DFT results

tetragonal Fe2CoNiPd4P4 (No. 121) by PBEsol+DMFT -> γel 11.52 mJ/(mol K²)